Simulation summary

monoclinic ZrGe₂S₃Se₃ [Cm] by r2SCAN+D3(BJ) => average volume per atom 22.6 Å3/atom
tetragonal Zn₄PdNi₂ [I4/mmm] by r2SCAN meta-GGA => partial DOS of Ni 3d states at EF per eV and Ni atom 0.52, partial DOS of Pd 4d states at EF per eV and Pd atom 0.13, partial DOS of Zn 3d states at EF per eV and Zn atom 0.006
monoclinic Zn₄NiSc [C2/m] by r2SCAN meta-GGA => wavelength at the reflectance minimum 440 nm, dip reflectivity R_dip 54 %
CuSeO4·5H2O [P-1] by r2SCAN+rVV10 => calculated band gap 1.62 eV
orthorhombic Ga₃Y₃Si [Imm2] by r2SCAN meta-GGA (remark: metallic, and in good metals electrons carry most of the heat) => Pugh ratio (K/G) 1.36, longitudinal sound velocity vL 5.41 km s⁻¹, transverse acoustic velocity 3.29 km s⁻¹, average elastic wave velocity vm 3.64 km s⁻¹, ΘD 386 K, κph,min 0.85 W/(m·K)
cubic PtNa₂H₆ [Fm3̄m], H self-interstitial by HSE06 hybrid DFT => donor level (+/0) above Ev 3.26 eV, donor level (+/0) below Ec 1.34 eV, acceptor level (0/-) above Ev 3.83 eV, acceptor level (0/-) below Ec 0.77 eV
NaCl-type PrN by HSE06 hybrid DFT => intrinsic S at room temperature -398 μV K⁻¹, intrinsic S at 600 K -166 μV K⁻¹, intrinsic S at 900 K -90 μV K⁻¹
orthorhombic VTaN₂ [Pmn2₁] by r2SCAN meta-GGA => D_calc 9.089 g/cm³, average distance from each atom to its closest neighbor 1.925 angstrom, cell parameter a 3.084 angstrom, cell parameter along the b axis 5.566 angstrom, lattice parameter c 5.533 angstrom, ⟨d⟩ from the V site to its 4 NNs 1.967 angstrom
TaNbW6 [Imm2], (010) surface, 9.0 Å film by HSE06 hybrid DFT (remark: doubtful) => electron work function 4.80 eV
monoclinic ZnTeO₄ [P2/c], at 300 kelvin by r2SCAN meta-GGA => phononic part of the thermal conductivity 6.2 W/(m·K), lattice thermal conductivity κ_pure of isotopically pure material 6.3 W/(m·K), polycrystalline lattice thermal conductivity (100 nm grain size) 4.3 W/(m·K), lattice thermal diffusivity (D_lat) 2.2 mm²/s, isochoric heat capacity per unit volume 2.76 MJ/(m³ K), heat-capacity-weighted anharmonic linewidth (% of frequency) 1.7
hexagonal La₂O₃ [P3̄m1], La vacancy defect adjacent to a Sr substitutional on La by HSE06 hybrid DFT => total magnetic moment in charge state -4 0 μ_B
a-Si-P-Al-O (cation ratio Si:P:Al = 58:24:18) by r2SCAN meta-GGA (remark: a learned potential made the glass) => zero-frequency dielectric constant 4.197
CsPu2F8 [C2/m] by r2SCAN+U => nearest-neighbour bond length d(Pu–F) 2.29 angstrom, nearest-neighbour bond length d(Cs–F) 3.00 angstrom
Sc4Rh3Pd [R-3m] by r2SCAN meta-GGA => resistivity–mean free path product along the worst axis 11.4 ×10⁻¹⁶ Ω m²
ErFeIr [Imma] by r2SCAN+DMFT at 600 K with a fixed double counting, paramagnetic (remark: 4f levels left out; 4f moments left out) => DMFT spectral gap in the paramagnetic state 0.0 eV, largest DMFT instantaneous local moment m_inst along the spin quantisation axis 2.29 μ_B, maximum persistent local magnetic moment along one axis in the paramagnetic state (DMFT) 1.70 μ_B
monoclinic IrZrYO₆ [P2₁/c] by r2SCAN meta-GGA => maximum local magnetic moment 0.67 μ_B, net magnetization 0.00 T, magnetic energy difference ΔE = E_other − EFM (lowest-energy other order) -41 meV per magnetic atom